Simulation summary

VSbO4 (space group I41md) was studied in r2SCAN shifted to the HSE06 gap, where its computed absorption threshold measured from the band-gap energy equals 0.62 eV, its optical absorption edge at 10 μm⁻¹ (direct transitions only) equals 2.39 eV, its 589 nm absorption coefficient due to k-conserving transitions equals 0.00 per μm and its ideal solar cell efficiency for a 0.5 μm thick absorber with direct absorption only equals 11.0 %.
Within r²SCAN, Sr3ZrSe5 (space group No. 63) is found to have a mass per unit volume of 4.67 g/cm³, an energy relative to competing phases of 104 meV per atom and an E_coh of 4.64 eV atom⁻¹.
NaSrMg2F7 (space group No. 74) was studied in HSE06, where its computed E_g equals 8.79 eV.
Na2Cr2O7 (sodium dichromate(VI)) (space group No. 2) was studied in r²SCAN, where its atomic volume equals 14.2 A^3/atom.
Within r²SCAN, YMnFe4 (space group No. 216) is found to have an interband imaginary permittivity ε″ at 3 eV of 14 and an interband imaginary permittivity ε″ at 5 eV of 6.7.
Within r²SCAN, YNi3Ga2 (space group No. 65) is found to have a spectral width of the hyperbolic regime of 0.00 eV and an average interband ε₂ between 800 and 2500 nm of 30.
CrTi3Te6 (space group No. 12) was studied in r²SCAN, where its atomic volume equals 26.4 A^3/atom.
AgBO2 (silver metaborate) (space group No. 15) was studied in r2SCAN+rVV10, where its electric field gradient V_zz at Ag equals -13.2 ×10²¹ V/m², its asymmetry parameter of the electric field gradient at Ag equals 0.80, its electric field gradient V_zz at B equals -0.097 ×10²¹ V/m², its asymmetry parameter of the electric field gradient at B equals 0.13, its absolute value of the nuclear quadrupole coupling constant of boron equals 0.095 MHz and its highest NQR transition frequency for B equals 0.048 MHz.
CdGaAlSSe3 (space group P1) (+2% biaxial strain in the (001) plane) was studied in PBEsol, where its lowest optical phonon frequency at Γ (imaginary shown as negative) equals 64.02 cm^-1.
CaCoZnP (space group No. 129) was studied in r²SCAN, where its electric field gradient V_zz at P equals 0.02 ×10²¹ V/m².
Ti3VRu2 (space group P4/mmm) was studied in r²SCAN, where its net magnetic moment μ equals 0.00 μB/atom.
Y2Ti2O7 (110) [Fd-3m] deposited on BaSnO3 (110) [Pm-3m] was studied in r2SCAN+rVV10 with HSE06 band edges, where its VBM of Y2Ti2O7 relative to BaSnO3 equals 0.0445 eV and its CBM of Y2Ti2O7 relative to BaSnO3 equals 1.96 eV.
Within HSE06, AgMn7O12 (space group Im-3) is found to have a computed band gap in one spin channel of 3.75 eV.
LaZrTaO6 (space group No. 102) was studied in HSE06, where its computed minimum direct energy gap equals 4.719 eV.
Within r²SCAN, Y2Au3Al4Si (space group No. 115) is found to have a 4d orbital population per Y atom (occupied states) of 2.1, a centroid of the occupied Y 4d PDOS (E_F = 0) of -2.42 eV, a 5d orbital population per Au atom (occupied states) of 9.5, a centroid of the occupied Au 5d PDOS (E_F = 0) of -5.87 eV, a 3p orbital population per Al atom (occupied states) of 2.4 and a centroid of the occupied Al 3p PDOS (E_F = 0) of -3.70 eV.
Within r2SCAN+U+rVV10, CaFe2Br8 (space group No. 12) is found to have an electric field gradient V_zz at Ca of -0.89 ×10²¹ V/m², an asymmetry parameter of the electric field gradient at Ca of 0.36, an absolute value of the nuclear quadrupole coupling constant of calcium of 0.881 MHz, a highest NQR transition frequency for Ca of 0.186 MHz, an electric field gradient V_zz at Fe of -3.97 ×10²¹ V/m² and an asymmetry parameter of the electric field gradient at Fe of 0.44.
Ti5Co6Zn (space group No. 71) was studied in r²SCAN, where its average net Bader charge per Ti atom equals 1.35 e, its average net Bader charge per Co atom equals -1.11 e and its average net Bader charge per Zn atom equals -0.07 e.
Ti3Ta2C4 (space group No. 12) was studied in r2SCAN+DMFT at 600 K with a fixed double counting, paramagnetic, where its band gap of the paramagnetic state from DMFT equals 0.0 eV, its mass enhancement m*/m from DFT+DMFT equals 1.05, its γ_DMFT per f.u. equals 5.7 mJ/(mol K²), its largest DMFT instantaneous local moment m_inst along the spin quantisation axis equals 1.51 μB and its maximum persistent local magnetic moment along one axis in the paramagnetic state (DMFT) equals 0.05 μB.
Within r²SCAN, La3AuO6 (space group P2/m) is found to have an elastic constant C11 of 200 GPa, an elastic constant C12 of 96.6 GPa, an elastic constant C13 of 102 GPa, an elastic constant C22 of 283 GPa, an elastic constant C23 of 62.1 GPa and an elastic constant C33 of 160 GPa.
BaCuScSeS2 (space group No. 63) was studied in r²SCAN, where its Ba-projected mean phonon frequency equals 82 cm^-1, its Cu-projected mean phonon frequency equals 127 cm^-1, its Sc-projected mean phonon frequency equals 186 cm^-1, its Se-projected mean phonon frequency equals 158 cm^-1 and its S-projected mean phonon frequency equals 220 cm^-1.
RbCOF3 (rubidium trifluoromethanolate) (space group No. 14) was studied in r²SCAN, where its formation energy from the elements equals -2.15 eV atom⁻¹.
Within r²SCAN, Ca5P8 (space group No. 12) is found to have a root-mean-square displacement of Ca along one axis at 298 K of 0.099 Å and a root-mean-square displacement of P along one axis at 298 K of 0.084 Å.
MgLaAu4Zn2 (space group No. 166) was studied in vdW-DF-cx, where its electronic DOS in a window of about ±0.2 eV centered on the Fermi energy equals 0.431 states/eV per atom.
Fm-3m NiSi2(110) on Fm-3m ThP(100) was studied in r2SCAN+rVV10, where its work of separation per unit area equals 1.68 J/m^2, its shortest distance across the interface equals 2.63 Å and its work function difference (NiSi2 minus ThP) equals 1.85 eV.